Calculated properties

r²SCAN+rVV10 predicts that monoclinic La$_{6}$AsP$_{5}$ (C2/m) has an incompressibility of 77 GPa. r²SCAN predicts that NiPt6Cu (C2/m) has a magnitude of e²qQ/h at the Cu site of 3.79 MHz and a highest Cu NQR frequency of 1.97 MHz. optB86b-vdW gives tetragonal B$_{4}$P$_{2}$AsSb (P-4m2) a lowest zone-center optical phonon frequency (negative if imaginary) of 125.2 cm^-1. r²SCAN predicts that Ba4Au3Ge5 (P-6m2) has an occupation n_4p per Ge atom of 3.4 and a centre of gravity of the occupied Ge 4p states with respect to the Fermi energy of -2.22 eV. r²SCAN+rVV10 predicts that a-Si$_{22.9}$P$_{8.9}$O$_{68.2}$ (remark: a learned potential made the glass) has a mean Born effective charge of oxygen of -1.56 e, a mean Born effective charge of phosphorus of 3.36 e and a mean Born effective charge of silicon of 3.32 e. HSE06 gives interstitial Mg in MgSeO4 (Cmcm) (remark: further charges may be stable) a (+1/+2) charge transition level above the VBM of 3.39 eV, a (+1/+2) charge transition level below the CBM of 1.95 eV, a (0/+1) charge transition level above the VBM of 3.43 eV and a (0/+1) charge transition level below the CBM of 1.91 eV. SevenNet-l3i5 (machine-learned potential) gives Mg2YPO6 (R3) an incompressibility of 160 GPa. PBEsol+DMFT predicts that tetragonal CaFe$_{2}$Al$_{3}$ (P4/mmm) (at the lattice parameters of CaRu$_{2}$Al$_{3}$) has a largest lasting magnetic moment of any d shell in the paramagnetic regime of 1.067 μ_B, a maximum short-time (τ = 0) d-shell moment of 1.950 μ_B and a quasiparticle mass enhancement of 2.359. r²SCAN predicts that O 1s core-level photoemission in β-Zn$_{2}$V$_{2}$O$_{7}$ (C2/m) (reference: IrO2, in space group 136) has a core-level-to-VBM binding energy difference of 528.24 eV, a shift in binding energy of -1.76 eV, an initial-state component of the XPS chemical shift of -2.84 eV and a core-hole screening contribution to the binding energy shift of 1.08 eV. r²SCAN predicts that BaAg2Au2 (I4/mmm) has an imaginary part of the interband dielectric function at 3 eV of 4.9 and an imaginary part of the interband dielectric function at 5 eV of 5.7. HSE06 predicts that monoclinic CaZn$_{2}$TiTaN$_{5}$ (Cc) has a calculated bandgap energy of 3.45 eV. r²SCAN gives monoclinic Zr$_{3}$Ru$_{2}$Si$_{4}$ (C2/m) an electric field gradient (EFG) V$_{zz}$ at ruthenium nuclei of 5.10 ×10²¹ V/m², an asymmetry parameter η of the Ru EFG tensor of 0.58, a magnitude of e²qQ/h at the Ru site of 56.7 MHz and a highest Ru NQR frequency of 16.1 MHz. r²SCAN predicts that orthorhombic LaAg$_{2}$Al$_{4}$ (Cmmm) has an imaginary part of the interband dielectric function at 3 eV of 14 and an imaginary part of the interband dielectric function at 5 eV of 4.8. HSE06 predicts that Nb vacancy in KNb3O8 (Cmcm) has a (+1/+3) charge transition level above the VBM of 0.47 eV, a (+1/+3) charge transition level below the CBM of 3.65 eV, a (0/+1) charge transition level above the VBM of 0.93 eV, a (0/+1) charge transition level below the CBM of 3.19 eV, a (-1/0) charge transition level above the VBM of 1.28 eV and a (-1/0) charge transition level below the CBM of 2.84 eV. r²SCAN gives orthorhombic CaAu$_{4}$Sb$_{2}$ (Pnma) a density of states at the Fermi level with spin-orbit coupling of 0.37 per eV per atom. WC gives NbAu2 (I4/mmm) an incompressibility of 196 GPa. r²SCAN with HSE06 band edges predicts that Br on Se's site in TlPt2Se3 (P-3m1) (remark: further charges may be stable) has a 300 K emission peak width (FWHM) for capture of a VBM hole by the 0 charge state of 0.25 eV. r²SCAN+rVV10 predicts that cubic TmAu(110) on trigonal BaMg$_{2}$Sb$_{2}$(10-11) (remark: this method failed a lab check: work of separation) has a work of separation per unit area of 1.04 J/m². r²SCAN+U gives Sr5Ca3Mn7FeO24 (Cm) a ⟨V$_{Bader}$⟩(Sr) of 14.5 Å³, a ⟨V$_{Bader}$⟩(Ca) of 11.3 Å³, a ⟨V$_{Bader}$⟩(Mn) of 6.5 Å³, a ⟨V$_{Bader}$⟩(Fe) of 6.5 Å³ and a ⟨V$_{Bader}$⟩(O) of 11.4 Å³. r²SCAN+U predicts that a (100)-oriented surface of tetragonal CaNiCoF$_{6}$ (P4$_{2}$nm) (2 F termination above F) has a specific surface energy of 0.70 J/m². r²SCAN+rVV10 predicts that zinc blende ZnPo has a ratio of bulk to shear moduli (K/G) of 2.25, a longitudinal wave velocity of 3.11 km s⁻¹, a transverse wave speed c$_{T}$ of 1.64 km s⁻¹, an average sound speed v$_{avg}$ of 1.84 km s⁻¹, a Θ$_{D}$ of 174 K and a lower limit of lattice thermal conductivity of 0.36 W/mK. r²SCAN+rVV10 shifted to the HSE06 gap gives orthorhombic SrCeAgSe$_{3}$ (Cmcm) a calculated onset–gap separation (E$_{onset}$ − E$_{gap}$) of 1.22 eV, a direct absorption onset at α = 10 μm⁻¹ of 4.19 eV, a direct optical absorption coefficient α at λ = 589 nm of 0.00 per μm and an ideal solar cell efficiency η (thickness L = 0.5 μm, direct absorption) of 3.3 %. r²SCAN predicts that Ba2Zn2O2TeSe (P3m1) has an average phonon frequency of the Ba atoms of 98 cm^-1, an average phonon frequency of the Zn atoms of 145 cm^-1, an average phonon frequency of the O atoms of 353 cm^-1, an average phonon frequency of the Te atoms of 105 cm^-1 and an average phonon frequency of the Se atoms of 125 cm^-1. r²SCAN gives orthorhombic YSc$_{3}$Cu$_{2}$ (Pmc2$_{1}$) a product of resistivity and electron mean free path along the least favourable axis of 46.8 ×10⁻¹⁶ Ω m² and a transport spin polarization of 1 %. r²SCAN+rVV10 predicts that KGdGeSe4 (P21) has a ⟨V$_{Bader}$⟩(K) of 22.1 Å³, a ⟨V$_{Bader}$⟩(Gd) of 17.8 Å³, a ⟨V$_{Bader}$⟩(Ge) of 14.6 Å³ and a ⟨V$_{Bader}$⟩(Se) of 35.9 Å³. GGA-PBEsol predicts that tetragonal Ti$_{4}$TaCo$_{3}$ (P4/mmm) (+0.8% [110] uniaxial strain) has a lowest zone-center optical phonon frequency (negative if imaginary) of 66.45 cm^-1. r²SCAN+rVV10 predicts that trigonal CaErInCl$_{6}$ (P-31c) has a ΔE(VB1–VB2) of 0.36 eV. r²SCAN predicts that the (110) surface of CaNb2O4 (Pbcm) (ending in 2 Nb over 4 O and Ca, from the bulk band edges) has an E$_{vac}$ − E$_{CBM}$ of 2.15 eV. an optimally tuned hybrid (PBE-based, with a spin-orbit correction) predicts that pyrite-type CdSe$_{2}$ has a calculated difference between the minimum direct gap and the fundamental gap with the optimally tuned hybrid functional of 0.22 eV. r²SCAN+rVV10 gives tetragonal La$_{8}$Sb$_{5}$Se (I-4) a density of states at the Fermi level with spin-orbit coupling of 1.10 per eV per atom. HSE06 gives hole carriers in monoclinic Nd$_{2}$HgO$_{4}$ (C2/m) a Seebeck coefficient at 600 K and a carrier concentration of 1e+18 cm⁻³ of 788 uV/K, a Seebeck coefficient at 600 K and a carrier concentration of 1e+19 cm⁻³ of 589 uV/K, a Seebeck coefficient at 600 K and a carrier concentration of 1e+20 cm⁻³ of 391 uV/K and a Seebeck coefficient at 600 K and a carrier concentration of 1e+21 cm⁻³ of 194 uV/K. r²SCAN predicts that tetragonal NbFe$_{2}$B$_{2}$ (I4/mmm) has a shear modulus of 150 GPa, an E-modulus of 374 GPa, a Poisson's ratio ν of 0.24, a crystal density of 7.47 g cm⁻³, a bulk modulus −V(∂P/∂V) of 242 GPa and an A$_{U}$ of 1.4.